{"compound": "Mg2Zn5Se2Te5", "space_group": "R3m", "method": "GGA-PBEsol", "cell volume (hexagonal axes, 42 atoms) [Å³]": 1157}
{"compound": "trigonal Y2Ag2MgSn", "space_group": "P3m1", "method": "PET-OMat-S (machine-learned potential)", "unit-cell volume (6 atoms) [Å³]": 145.5}
{"compound": "ScIn4N5", "space_group": "P3m1", "method": "r2SCAN meta-GGA", "volume of the unit cell [Å³]": 1222, "number of formula units Z": 8}
{"compound": "orthorhombic BaLa5Ga3", "space_group": "Amm2", "method": "r2SCAN meta-GGA", "unit cell volume [Å³]": 578.3, "number of atoms in the cell": 18}
{"compound": "tetragonal Pb2IBrF2", "space_group": "P4mm", "method": "r2SCAN+rVV10", "cell volume [Å³]": 143.8, "number of formula units Z": 1, "volume per atom [Å³]": 23.96}
{"compound": "rhombohedral Li2TaNbO6", "space_group": "R3", "method": "MACE-MPA-0 (machine-learned potential)", "unit-cell volume (hexagonal axes, 30 atoms) [Å³]": 329.3}
{"compound": "orthorhombic NaBa2TaO5", "space_group": "Immm", "method": "r2SCAN meta-GGA", "volume of the unit cell (Z = 2) [Å³]": 309.5, "volume per atom [Å³]": 17.20}
{"compound": "Ga6In2As7Sb", "space_group": "Cm", "method": "PET-OMAD-S (machine-learned potential)", "conventional cell volume [Å³]": 791.0, "number of atoms in the cell": 32}
{"compound": "tetragonal Pt5SiP", "space_group": "P4/mmm", "method": "HSE06 hybrid DFT", "volume of the conventional unit cell (7 atoms) [Å³]": 103.5, "volume per atom [Å³]": 14.78}
{"compound": "monoclinic HfZrPt2Se8", "space_group": "C2/m", "method": "PET-MAD-S 1.6+D3(BJ) (machine-learned potential)", "cell volume [Å³]": 556.9, "number of formula units Z": 2}
{"compound": "trigonal Mg3Cr2S6", "space_group": "P-31c", "method": "r2SCAN meta-GGA", "cell volume V [Å³]": 389.6, "number of formula units Z": 2}
{"compound": "RbKC2O2", "space_group": "Cmcm", "method": "HSE06 hybrid DFT", "unit cell volume [Å³]": 430.6, "number of formula units Z": 4}
{"compound": "tetragonal MgCu2SiTe4", "space_group": "I-42m", "method": "GGA-PBEsol", "unit cell volume [Å³]": 435.1, "number of atoms in the cell": 16}
{"compound": "monoclinic Cs2Mg2Zn6As3P3", "space_group": "C2", "method": "GGA-PBEsol", "conventional cell volume [Å³]": 719.1, "number of formula units Z": 2, "volume per atom [Å³]": 22.47}
{"compound": "hexagonal CaPtGe", "space_group": "P-62m", "method": "PET-OMat-S (machine-learned potential)", "unit cell volume (9 atoms) [Å³]": 180.4}
{"compound": "orthorhombic Mn8Ru6Si4Bi5", "space_group": "Cmmm", "method": "r2SCAN meta-GGA", "cell volume V [Å³]": 806.4, "number of formula units Z": 2, "volume per atom [Å³]": 17.53}
{"compound": "tetragonal Fe4CoAl5", "space_group": "P4/mmm", "method": "r2SCAN meta-GGA", "cell volume (Z = 1) [Å³]": 123.1}
{"compound": "monoclinic OsTlOCl4", "space_group": "C2/m", "method": "r2SCAN+rVV10", "unit cell volume [Å³]": 301.2, "number of atoms in the cell": 14}
{"compound": "cubic SrZn2", "space_group": "Fd-3m", "method": "revPBE", "unit-cell volume (24 atoms) [Å³]": 577.6}
{"compound": "orthorhombic Hf2N2S", "space_group": "Immm", "method": "GGA-PBE", "cell volume [Å³]": 165.6, "number of formula units Z": 2}
{"compound": "hexagonal CaCo5", "space_group": "P6/mmm", "method": "BEEF-vdW", "unit cell volume [Å³]": 85.05, "number of atoms in the cell": 6, "volume per atom [Å³]": 14.18}
{"compound": "cubic Co", "space_group": "Fm-3m", "method": "r2SCAN meta-GGA", "volume of the unit cell [Å³]": 43.40, "number of atoms in the cell": 4}
{"compound": "hexagonal BaPb2Br3I3", "space_group": "P-6", "method": "PET-OMat-S+D3(BJ) (machine-learned potential)", "volume of the unit cell (9 atoms) [Å³]": 299.8}
{"compound": "trigonal TePCl", "space_group": "P3m1", "method": "r2SCAN+D3(BJ)", "unit cell volume [Å³]": 73.98, "number of atoms in the cell": 3, "volume per atom [Å³]": 24.66}
{"compound": "Sc3As2Te", "space_group": "P63/mmc", "method": "PET-OMat-S (machine-learned potential)", "unit cell volume [Å³]": 266.3, "number of atoms in the cell": 12}
{"compound": "rhombohedral PtCoSi4", "space_group": "R-3m", "method": "PET-OMat-S (machine-learned potential)", "volume of the unit cell (hexagonal axes) [Å³]": 260.3, "number of formula units Z": 3}
{"compound": "SrCo3AlGa", "space_group": "P63/mmc", "method": "SevenNet-0 (machine-learned potential)", "unit cell volume (12 atoms) [Å³]": 192.1}
{"compound": "trigonal K2PoF6", "space_group": "P-31m", "method": "r2SCAN meta-GGA", "unit cell volume (Z = 1) [Å³]": 174.7}
{"compound": "Cu2AsTe", "space_group": "P-6m2", "method": "mBEEF", "conventional cell volume [Å³]": 69.78, "number of formula units Z": 1}
{"compound": "triclinic Mn2VB4", "space_group": "P1", "method": "r2SCAN meta-GGA", "volume of the unit cell (14 atoms) [Å³]": 116.3, "volume per atom [Å³]": 8.308}
{"compound": "Zr2SnGeO8", "space_group": "I-42m", "method": "GGA-PBE", "cell volume V [Å³]": 270.4, "number of atoms in the cell": 24, "volume per atom [Å³]": 11.27}
{"compound": "trigonal Ga2AlSb3", "space_group": "P3m1", "method": "DFT-LDA", "volume of the conventional unit cell [Å³]": 168.8, "number of atoms in the cell": 6}